DFT results

Compound & Symmetry & System & Method & Result \\
\hline
orthorhombic NbAlB & Cmcm & - & r2SCAN & minimum B–B interatomic distance 1.79 Å; nearest-neighbour Nb–B distance 2.41 Å; nearest-neighbour Al–B distance 2.49 Å \\
rhombohedral SrAl$_2$Sb$_2$O$_7$ & R32 & - & r2SCAN & vibrational free energy F$_{vib}$ at T = 50 K 70 meV atom⁻¹; vibrational free energy F$_{vib}$ at T = 100 K 68 meV atom⁻¹; vibrational free energy F$_{vib}$ at T = 200 K 57 meV atom⁻¹; vibrational free energy F$_{vib}$ at T = 298 K 38 meV atom⁻¹; vibrational free energy F$_{vib}$ at T = 600 K -54 meV atom⁻¹; vibrational free energy F$_{vib}$ at T = 1000 K -229 meV atom⁻¹ \\
triclinic Na$_2$Ag$_3$F$_8$ & P-1 & - & r2SCAN & distance to the convex hull 57 meV atom⁻¹; E$_{coh}$ 3.15 eV/atom; density ρ 4.35 g/cm3 \\
orthorhombic V$_2$WSi$_6$ & C222 & uniaxially strained by +1% along [001] & r2SCAN+SOC & calculated VBM–CBM gap 0.00 eV \\